Simulation summary

formula & space group & method & volume per atom [A^3/atom] \\
\hline
hexagonal Mg-La-Zn-Al compound Mg3La3Zn2Al & P-62m & PBEsol & 24.7 \\